Computed values

Within r²SCAN, Bi₃ScTi₃O₁₂ in Pc, No. 7 is found to have a shear modulus of 58.6 GPa, a Young's modulus of 148 GPa, a Poisson's ratio σ of 0.26, a D_calc of 7.09 g/cm³, a bulk modulus under hydrostatic loading of 99.6 GPa and a universal anisotropy index A^U of 0.55.
Sr₂Mg₃Ag₂ in C2/m, No. 12 was studied in r²SCAN, where its atomic volume equals 27 Å³/atom.
Hf₃Pt₂AuZn₃ in P6̄2m, No. 189 was studied in r²SCAN, where its R(450 nm) equals 55 %, its R(550 nm) equals 57 %, its R(633 nm) equals 54 % and its R(650 nm) equals 53 %.
Within mBJ, cubic BAs in F4̄3m, No. 216 is found to have a CBM effective mass of 0.31 mₑ.
Within r²SCAN, K6CoS4 in P63mc is found to have a heat of formation of -1.2 eV/atom.
Within r²SCAN, the (101̄1) face of SrGaSbO in P6₃mc, No. 186 (terminated by O over Sr and, on the other side, terminated by Ga over Sb) is found to have a mean E_surf of 0.73 J/m2 and a tensile surface stress averaged over both faces and all in-plane directions of -0.4 N/m.
Cd₃SeS₂ in Fdd2, No. 43 was studied in r²SCAN, where its refractive index na (E ∥ a) equals 2.415, its n (E ∥ b) equals 2.412 and its nc equals 2.416.
Within HSE06, RbNa2LiF4 in Cmcm is found to have a calculated E_gap of 8.5 eV.
MoW3 in Immm (-2% biaxial strain in the (010) plane) was studied in PET-OMat-S (machine-learned potential) (remark: without LO-TO splitting), where its ω_max(Γ) equals 260 cm-1.
TaAgNi₂ in I4/mmm, No. 139 was studied in GGA-PBEsol, where its lowest q = 0 optical phonon frequency ν_opt (minus sign if imaginary) equals 119.6 cm-1.
MnGeO2 in Cmc21 (-2% biaxial strain in the (010) plane) was studied in rev-vdW-DF2, where its CBM effective mass equals 0.48 mₑ.
MnCr2O8 in P-3 (spins 120° spiral) was studied in rev-vdW-DF2, where its magnetic moment per atom equals 0.0 μ_B/atom.
MgCoS₂ in P2₁/m, No. 11 was studied in r2SCAN+rVV10, where its maximum magnetic moment on an individual atom equals 1.69 Bohr magnetons, its magnetisation μ0M equals 0.00 T and its absolute spin polarisation at the Fermi level equals 0.00 %.
Cr₂Te₂Se in R3̄m, No. 166 was studied in r2SCAN+rVV10 shifted to the HSE06 gap, where its calculated E_onset − Eg equals 0.81 eV, its direct absorption edge (α = 10 μm⁻¹) equals 1.71 eV, its direct-transition absorption coefficient α(589 nm) equals 24 per μm and its ideal PCE at 0.5 μm absorber thickness (direct transitions only) equals 11.0 %.
Within r²SCAN, CoNiPd2 in P4/mmm is found to have an average Bader volume of Co of 10.6 Å^3, an average Bader volume of Ni of 11.1 Å^3 and an average Bader volume of Pd of 15.4 Å^3.
La4Ir2Se in R-3m was studied in r2SCAN+rVV10, where its 11 component of the elastic stiffness tensor in Voigt notation equals 97.8 GPa, its 12 component of the elastic stiffness tensor in Voigt notation equals 35.1 GPa, its 13 component of the elastic stiffness tensor in Voigt notation equals 27.4 GPa, its 33 component of the elastic stiffness tensor in Voigt notation equals 51.6 GPa, its 44 component of the elastic stiffness tensor in Voigt notation equals 18.4 GPa and its 14 component of the elastic stiffness tensor in Voigt notation equals 8.3 GPa.